Calculated properties

Calculations on YAg4Zn2 (I4/mmm) with DFT (r2SCAN) yield an average net Bader charge per Y atom of 1.73 e, an average net Bader charge per Ag atom of -0.52 e and an average net Bader charge per Zn atom of 0.18 e.
With r²SCAN+U, we obtain for huntite-type CeFe3B4O12 an average net Bader charge per Ce atom of 2.25 e, an average net Bader charge per Fe atom of 2.02 e, an average net Bader charge per B atom of 2.42 e and an average net Bader charge per O atom of -1.50 e.
With r²SCAN+rVV10, we obtain for Y6Se3S2 (R-3m, rhombohedral) an average net Bader charge per Y atom of 1.42 e, an average net Bader charge per Se atom of -1.63 e and an average net Bader charge per S atom of -1.80 e.
Calculations on C5H6N2NiO6 (P-1, triclinic) with r²SCAN+U+rVV10 yield an average net Bader charge per Ni atom of 1.39 e, an average net Bader charge per C atom of 0.89 e, an average net Bader charge per O atom of -1.26 e, an average net Bader charge per N atom of -0.78 e and an average net Bader charge per H atom of 0.55 e.
Calculations on Zn5Rh6As (Immm, orthorhombic) with DFT (r2SCAN) yield an average net Bader charge per Rh atom of -0.43 e, an average net Bader charge per Zn atom of 0.49 e and an average net Bader charge per As atom of 0.17 e.
Calculations on AcBaO2Br (I4mm, tetragonal) with r²SCAN+rVV10 yield an average net Bader charge per Ba atom of 1.50 e, an average net Bader charge per Ac atom of 2.17 e, an average net Bader charge per O atom of -1.42 e and an average net Bader charge per Br atom of -0.83 e.
Calculations on Au2La3 (I4/mmm, tetragonal) with DFT (r2SCAN) yield an average net Bader charge per La atom of 1.09 e and an average net Bader charge per Au atom of -1.62 e.
Calculations on Bi3In3Ba (R-3, rhombohedral) with r²SCAN+rVV10 yield an average net Bader charge per Ba atom of 1.26 e, an average net Bader charge per In atom of 0.19 e and an average net Bader charge per Bi atom of -0.61 e.
With DFT (r2SCAN), we obtain for Pd12MnSc3 (P4/mmm, tetragonal) an average net Bader charge per Sc atom of 1.66 e, an average net Bader charge per Mn atom of 0.96 e and an average net Bader charge per Pd atom of -0.50 e.
With r²SCAN+U, we obtain for CoBaCsF6 (Imma, orthorhombic) an average net Bader charge per Cs atom of 0.94 e, an average net Bader charge per Ba atom of 1.73 e, an average net Bader charge per Co atom of 1.98 e and an average net Bader charge per F atom of -0.77 e.
With DFT (r2SCAN), we obtain for PdSrBaSi3 (Fmmm, orthorhombic) an average net Bader charge per Ba atom of 1.25 e, an average net Bader charge per Sr atom of 1.39 e, an average net Bader charge per Pd atom of -0.95 e and an average net Bader charge per Si atom of -0.56 e.
With DFT (r2SCAN), we obtain for CuCo6P4 (P-6m2, hexagonal) an average net Bader charge per Co atom of 0.20 e, an average net Bader charge per Cu atom of 0.47 e and an average net Bader charge per P atom of -0.41 e.